DFT results

Mo1 Ta1 W2 in Pm, No. 6 | GGA-PBEsol | volume of the unit cell (Z = 1) 63.98 Å³ | volume per atom 15.99 Å³
CdCoSe2 in R3m | PET-OMat-S (machine-learned potential) | cell volume V (hexagonal axes, Z = 3) 303.9 Å³
Ba1 Ca1 O6 Sn2 in P4/mmm, No. 123 | r²SCAN | unit cell volume 135.7 Å³ | number of formula units Z 1
Ba1 Ca2 Mn2 O7 in Cmcm, No. 63 | PBE+U | unit-cell volume (Z = 4) 585.6 Å³ | volume per atom 12.20 Å³
Ba1 Co1 Gd2 O5 in Immm, No. 71 | r²SCAN+U | volume of the unit cell (18 atoms) 256.9 Å³ | volume per atom 14.27 Å³
F8 Pb1 Sn1 in P4/mmm, No. 123 | r²SCAN+rVV10 | unit cell volume 134.1 Å³ | number of formula units Z 1
Cl6 Cr1 Mn1 in R3, No. 146 | rev-vdW-DF2 | unit cell volume (hexagonal axes, 24 atoms) 527.7 Å³
Hg1 Mg1 Se2 in I-42d, No. 122 | HSE | unit-cell volume 445.1 Å³ | number of formula units Z 4